When CeLiCs2I6 (Fm-3m, #225) is calculated with r2SCAN+U, the spin splitting between the valence band edges is 0.44 eV and the spin splitting between the conduction band edges is 0.91 eV.

We ran r2SCAN+U on CrBaCsO4 (P21/m, #11) and found that its spin splitting between the valence band edges is 2.46 eV and its spin splitting between the conduction band edges is 0.78 eV.

When CsK4Pu3O12 (C2/m) is calculated with r2SCAN+U, the spin splitting between the valence band edges is 0.51 eV and the spin splitting between the conduction band edges is 0.29 eV.

When CrAmO3 (Pnma) is calculated with r2SCAN+U, the spin splitting between the valence band edges is 1.13 eV and the spin splitting between the conduction band edges is 1.52 eV.

When C8H20F6N4O6PRh2 (P-1, #2) is calculated with r2SCAN+rVV10, the spin splitting between the valence band edges is 0.01 eV and the spin splitting between the conduction band edges is 1.88 eV.

When MnV(P2O7)2 (P1) is calculated with r2SCAN+U, the spin splitting between the valence band edges is 0.85 eV and the spin splitting between the conduction band edges is 0.07 eV.

We ran r2SCAN+U on Ti2V(PO4)3 (R-3c) and found that its spin splitting between the valence band edges is 0.57 eV and its spin splitting between the conduction band edges is 1.24 eV.

When V9Sc7O24 (P1, #1) is calculated with r2SCAN+U, the spin splitting between the valence band edges is 2.36 eV and the spin splitting between the conduction band edges is 0.93 eV.